Computed values

NiAu2GeO4 (P2/m); Boltzmann equation in r2SCAN+U; relative contribution of phonon coherences to the lattice thermal conductivity at room temperature (BTE, r2SCAN+U) 0.97 %; mean fractional linewidth ⟨Γ/ω⟩ at room temperature from the r2SCAN+U phonon Boltzmann equation 1.10 %
triclinic Cr₅P₄O₁₆ (P-1); Boltzmann equation in r2SCAN+U; relative contribution of phonon coherences to the lattice thermal conductivity at room temperature (BTE, r2SCAN+U) 13.01 %; mean fractional linewidth ⟨Γ/ω⟩ at room temperature from the r2SCAN+U phonon Boltzmann equation 2.01 %